Computed values

Task: estimate the HSE06 + SOC result for holes in Ba5P2O2 in Ima2.
Answer: Seebeck coefficient at 600 K (doping 1e+18 per cm³) 705 μV/K, Seebeck coefficient at 600 K (doping 1e+19 per cm³) 507 μV/K, Seebeck coefficient at 600 K (doping 1e+20 per cm³) 309 μV/K and Seebeck coefficient at 600 K (doping 1e+21 per cm³) 120 μV/K

Task: estimate the r2SCAN + SOC result for conduction electrons in trigonal AgTaF6 in #163 (remark: The electrons are so heavy that they may hop rather than move in bands, which the calculation assumes).
Answer: Seebeck coefficient at 600 K (doping 1e+18 per cm³) -801 μV/K, Seebeck coefficient at 600 K (doping 1e+19 per cm³) -602 μV/K, Seebeck coefficient at 600 K (doping 1e+20 per cm³) -404 μV/K and Seebeck coefficient at 600 K (doping 1e+21 per cm³) -206 μV/K